Task: estimate the r2SCAN+rVV10 result for the (110) surface of HgCdS2 in Pna2_1, no. 33 (top layer HgS, then HgS and, on the other side, top layer HgS, then CdS).
Answer: mean specific surface energy 0.40 J m-2 and mean tensile surface stress averaged over in-plane directions 0.0 N/m